Calculated properties

* Pm-3m SrHg(110) on Pm-3m LiTl(110): r2SCAN+rVV10 ideal work of separation 1.17 J m⁻², shortest nearest-neighbour distance across the interface 2.96 angstrom, contact potential V_c -0.60 eV
* C₁₂H₇LaN₂O₇ in Cc: r2SCAN+rVV10 energy separation ΔE to the next valence band 0.00 eV
* Pd3Zn7 in C2/m: r²SCAN 4d-projected electron count per Pd site in the occupied bands 9.6, band center ε_4d − E_F of occupied Pd states -3.49 eV, 3d-projected electron count per Zn site in the occupied bands 10, band center ε_3d − E_F of occupied Zn states -7.76 eV
* LaBiTiAlO₆ in R3: GGA-PBEsol lowest zone-centre optic mode frequency (negative when imaginary) 84.66 cm⁻¹